Calculated properties

With DFT-PBEsol, we obtain for SrNbF7 (P21/m) a formation energy of -3.46 eV/atom.

Calculations on HfMoN (P4/nmm) with LAK yield a near-Fermi-level density of states (DOS, window half-width ≈ 0.2 eV) of 0.339 states/eV per atom.

With DFT (r2SCAN), we obtain for SrAu2Al3 (C2/m) a resistivity × MFP, worst axis of 28.1 ×10⁻¹⁶ Ω m².

Calculations on a Cr-on-Cd substitution in Cd5TeS4 (I-4m2) (position 2a, x/a = 0, y/b = 0, z/c = 0) with hybrid DFT (HSE06) yield an ε(+1/0) − Ev of 0.09 eV and an Ec − ε(+1/0) of 1.29 eV.

Calculations on Hf2Pt2S3Se5 (P3m1) with DFT (LDA) (remark: doubtful: the gap is so narrow that the bands may be crossed or inverted) yield a calculated energy band gap of 0.10 eV.

With DFT (r2SCAN), we obtain for Sr2ZnIn3 (Pmm2) a width of the hyperbolic frequency range of 0.08 eV and a mean imaginary part of the interband dielectric function from 800 to 2500 nm of 17.

With HSEsol, we obtain for GaVF6 (R-3) a maximum local magnetic moment of 1.54 Bohr magnetons, a magnetisation μ0M of 0.24 T and an energy change from FM to the most stable non-FM ordering of 0.0 meV per magnetic atom.

Calculations on TlAgIn2Cl8 (R-3) with r2SCAN+rVV10 yield an In–Cl nearest-neighbor distance of 2.37 angstrom, an Ag–Cl nearest-neighbor distance of 2.72 angstrom and a Tl–Cl nearest-neighbor distance of 3.53 angstrom.

Calculations on YZrB4 (P6/mmm) with DFT (r2SCAN) yield a single-crystal elastic constant C33 of 391.9 GPa, a single-crystal elastic constant C44 of 206.9 GPa, a νH of 0.128, a longitudinal sound velocity vl (polycrystalline) of 9.184 km/s, a polycrystalline shear wave velocity of 5.998 km/s and a Debye temperature (elastic) of 876.2 K.

With DFT (r2SCAN), we obtain for Ba3NiO4 (R-3c) (remark: the magnetic order is undecided) a maximum local magnetic moment of 1.34 Bohr magnetons, a magnetisation μ0M of 0.16 T and an energy change from FM to the most stable non-FM ordering of 0.0 meV per magnetic atom.

With r2SCAN+U, with Gd³⁺ and U = 5 eV, we obtain for Ba3Sr4Gd3Y3PtTe12 (R3) (U: 5, valence: 3) an energy position of the topmost occupied 4f state from r²SCAN+U of -9.0 eV and a r2SCAN+U energy of the lowest unoccupied 4f state of 2.9 eV.

Calculations on NaIF6 (R-3) with r2SCAN0+SOC yield a cell volume per atom of 16.3 A^3/atom.

With r2SCAN with HSE06 band edges, we obtain for interstitial Si in Mg2SiSe4 (Pnma) (in the growth that favours it most) (remark: further charges may be stable) a defect formation energy with EF halfway between the VBM and CBM of 3.12 eV.

With M06, we obtain for Cd3SSe2 (P3m1) a calculated maximum gap around the Fermi energy of 2.008 eV and a calculated HOMO-LUMO energy gap ΔEHL of 2.008 eV.

Calculations on AgYTe2 (R3m) with r2SCAN+rVV10 yield a formation energy of -0.82 eV/atom.

Calculations on Ba4Mn3HfO12 (R-3m) with r2SCAN+U yield an avg. on-site spring constant k of Ba of 101 N/m, an avg. on-site spring constant k of Mn of 455 N/m, an avg. on-site spring constant k of Hf of 353 N/m and an avg. on-site spring constant k of O of 187 N/m.

Calculations on Nb2Rh2GaBi (I-42d) with MACE-MPA-0 (machine-learned potential) yield a cell volume per atom of 19.7 A^3/atom.

With DFT (r2SCAN), we obtain for Ti10NiSnSb4 (I422) a cell volume per atom of 17.8 A^3/atom.

Calculations on Mg3MnS4 (P2/c) with DFT (r2SCAN) yield an elastic constant C46 of -2.0 GPa.

Calculations on bixbyite nickel(III) oxide with r2SCAN+U (remark: metallic, and in good metals electrons carry most of the heat) yield a Pugh ratio (K/G) of 2.18, a longitudinal sound velocity vL of 7.21 km/s, a S-wave velocity VS of 3.85 km/s, an average acoustic velocity of 4.30 km/s, a Debye characteristic temperature of 605 K and a κL,min of 1.9 W m⁻¹ K⁻¹.

With r2SCAN+rVV10, we obtain for BP(110) on CuInO2(01-12) a work of interfacial separation of 1.84 J m⁻², a shortest distance across the interface of 1.49 angstrom and a dipole-induced potential shift at the interface of 1.01 eV.

Calculations on BaCoN3 (C2/m) with DFT (r2SCAN) yield a modulus of elasticity in shear of 12.5 GPa, a Young modulus of 34.3 GPa, a Poisson ratio (ν) of 0.37, a density of 4.20 g/cc, a B of 40.9 GPa and an elastic anisotropy (universal index) of 2.4.

Calculations on Y2ScPd2 (P4/mbm) with DFT (r2SCAN) yield a Drude plasma energy ħΩ_p of 2.34 eV, a r.m.s. Fermi speed of 2.56 ×10⁵ m/s, a product of resistivity and mean free path of 25.3 ×10⁻¹⁶ Ω m², a minimum plasma frequency of 1.88 eV, a Drude plasma energy (maximum over directions) of 3.06 eV and a ρλ product along the best axis of 15.6 ×10⁻¹⁶ Ω m².

Calculations on Mg2LaGdSc4Pt4 (C2/m) with HSE12s yield a calculated energy band gap of 0.00 eV.

Calculations on GaIrSe3 (Pnma) with DFT (r2SCAN) yield a valence-band Fröhlich constant of 0.529, a polaron binding energy Ep (holes) of 12 meV, a hole polaron effective mass of 1.0 m0 and an average ħω_LO of 22 meV.

Calculations on CoPt3 (I4/mmm) with DFT (r2SCAN) yield a magnetisation μ0M of 0.63 T and a P(EF) of -35 %. Experimentally, CoPt3 (Pm-3m) has a saturation magnetisation of 0.377 T.

With r2SCAN+rVV10, we obtain for WSe2 monolayer in contact with Fe(100) an unrelaxed separation energy per unit area of 0.967 J m⁻², a sheet-to-surface distance of 2.50 angstrom, a contact work function of 3.835 eV and a change in E_vac after adding the 2D layer of 0.182 eV.

Calculations on RbAg2AsS4 (I222) with r2SCANh yield a cell volume per atom of 25.2 A^3/atom.

With DFT (r2SCAN), we obtain for beta-potassium sulfate a K phonon band center of 127 cm-1, a S phonon band center of 676 cm-1 and an O phonon band center of 478 cm-1.

With DFT (r2SCAN), we obtain for Zr substituting for Ta in TaW7 (Pm-3) (1 in 8) (remark: doubtful) a near-Fermi-level density of states (DOS, window half-width ≈ 0.4 eV) of 0.490 states/eV per atom.

With optB86b-vdW, we obtain for a two-dimensional crystal of WMoS2Se2 (P2/m) (2 layers thick) a surface electron affinity (EA) of 3.75 eV.

Calculations on BaY2GeN4 (Cmcm) with DFT (r2SCAN) yield a conduction-band effective mass of 0.42 m0.